DFT results

With r²SCAN, we obtain for LiYbP₄O₁₂ (No. 15) a unit cell volume (72 atoms) of 871.9 Å³.
Calculations on TlPb₂Ta₃O₁₀ (No. 123) with r²SCAN yield a unit-cell volume of 236.8 Å³ and a number of formula units Z of 1.
Calculations on YScOSe2 (P4/nmm) with GGA-PBEsol yield a volume of the unit cell of 200.2 Å³ and a number of formula units Z of 2.
With PET-OMat-S (machine-learned potential), we obtain for Pt₂BiSbAs₂ (No. 4) a volume of the conventional unit cell of 259.0 Å³ and a number of atoms in the cell of 12.
With r²SCAN, we obtain for Pb₂NiF₆ (No. 139) a unit cell volume (Z = 2) of 243.0 Å³ and a volume per atom of 13.50 Å³.
With HSE, we obtain for La₈AsP₃Sb₄ (No. 139) a cell volume V (32 atoms) of 1011 Å³.
Calculations on NaOH (No. 44) with r2SCAN+D3 yield a unit cell volume (Z = 2) of 56.88 Å³ and a volume per atom of 9.480 Å³.
With r2SCAN+rVV10, we obtain for PdZrF₆ (No. 148) a unit cell volume (hexagonal axes, 24 atoms) of 342.2 Å³.
Calculations on AuBO2 (Fmmm) with GGA-PBEsol yield a unit cell volume (32 atoms) of 439.4 Å³.
Calculations on GaAl₃SbAs₃ (No. 38) with r²SCAN yield a cell volume of 391.7 Å³ and a number of formula units Z of 2.
With GGA-PBEsol, we obtain for Ni₅PdAl₂ (No. 139) a unit cell volume (Z = 2) of 184.4 Å³.
Calculations on zinc-blende CdSe (F-43m) with vdW-DF-cx yield a cell volume V of 227.5 Å³, a number of atoms in the cell of 8 and a volume per atom of 28.44 Å³.
With GGA-PBE, we obtain for ScHf3N (Cmcm) a unit cell volume of 372.6 Å³, a number of formula units Z of 4 and a volume per atom of 18.63 Å³.
Calculations on Sb₂SSe₂ (No. 12) with rev-vdW-DF2 yield a unit cell volume (10 atoms) of 260.9 Å³.
Calculations on Mo₄Pd₃Pt₅ (No. 5) with r²SCAN yield a unit-cell volume of 361.1 Å³ and a number of formula units Z of 2.
Calculations on HfNb₂C₂ (No. 71) with HSEsol+SOC yield a unit-cell volume (Z = 2) of 135.1 Å³.
Calculations on CaNi2AlGa (F222) with MACE-MPA-0 (machine-learned potential) yield a unit-cell volume (Z = 4) of 338.0 Å³ and a volume per atom of 16.90 Å³.
With GGA-PBEsol, we obtain for YMnFeGe2 (I-4m2) a volume of the conventional unit cell (Z = 2) of 158.2 Å³.
Calculations on Ti3Nb3Al2C4 (P3m1) with GAM yield a cell volume V of 152.2 Å³ and a number of atoms in the cell of 12.
With r²SCAN, we obtain for SnPbGe5Se5Te2 (Imm2) a unit cell volume (28 atoms) of 745.8 Å³.
Calculations on YMnIn (Cmcm) with r²SCAN yield a cell volume V (Z = 8) of 543.1 Å³.
Calculations on Mg₇ScRh₂Ag₆ (No. 107) with r2SCAN+rVV10 yield a unit cell volume (Z = 2) of 549.3 Å³.
Calculations on MgCu₂Zn₄ (No. 166) with r2SCAN+D3(BJ)-ATM yield a volume of the conventional unit cell (hexagonal axes, Z = 3) of 285.5 Å³.
With PET-OMat-S (machine-learned potential), we obtain for hexagonal close-packed Pb a unit cell volume (2 atoms) of 64.88 Å³.